Calculated properties

## Ga₂Ba₃ [C2/c]
r²SCAN results
cohesive energy per atom: 2.76 eV per atom
N(EF): 0.50 per eV per atom
bare Sommerfeld coefficient: 5.90 mJ/(mol K²)
density: 4.96 g/cc